Task: estimate the r2SCAN result for KTaB2O6 in Pna21.
Answer: ε_inf 3.15

Q: What does HSE06 give for cubic NaTl2InF6 in #225?
A: The ε_inf is 2.64, the lowest optical phonon frequency ω_opt(Γ) is -32 cm^-1 and the highest Γ-point phonon frequency including LO–TO splitting is 499 cm^-1.